Calculated properties

compound & symmetry & method & E_form (SOC) [eV per atom] & N(E_F) including spin-orbit coupling [per eV per atom] \\
\hline
CmNi2Pt3 & P6/mmm & DFT (r2SCAN) & -0.614 & 0.82 \\